Within r2SCAN meta-GGA, WCo2 [P63/mmc] is found to have a calculated band gap with spin-orbit coupling of 0.00 eV.
Within r2SCAN meta-GGA, K4Cm2(CO3)3F4 [C2] is found to have a calculated band gap with spin-orbit coupling of 3.76 eV.